First-principles data

* orthorhombic RuPb3O7 [Cmmm]: r²SCAN cell volume 306.2 Å³, number of formula units Z 2
* rhombohedral Lu3TmC2O2 [R-3m]: r²SCAN conventional cell volume (hexagonal axes) 677.8 Å³, number of atoms in the cell 48